Simulation summary

When D88 Zr5Si3 is calculated with r2SCAN, the conventional cell volume is 308.5 Å³ and the number of atoms in the cell is 16.
We ran r2SCAN+SOC on CsScCdI6 in P312 and found that its cell volume V (Z = 1) is 439.7 Å³.
When FeIr3Al2 in P4/mmm is calculated with r2SCAN, the cell volume (Z = 1) is 80.82 Å³.
We ran PET-OMat-S (machine-learned potential) on Pb5Si3 in P-43m and found that its unit cell volume is 271.4 Å³ and its number of atoms in the cell is 8.
We ran HSE06 on Zn8AgAu in P2/m and found that its volume of the conventional unit cell (10 atoms) is 157.1 Å³ and its volume per atom is 15.71 Å³.
We ran r2SCAN on SrNdCo3 in Cmc2_1 and found that its cell volume is 405.6 Å³ and its number of formula units Z is 4.
When zinc-blende boron phosphide in F-43m is calculated with LDA, the cell volume V (8 atoms) is 90.53 Å³.
When GaInN2 in R-3m is calculated with PBE, the cell volume (hexagonal axes, 12 atoms) is 136.7 Å³.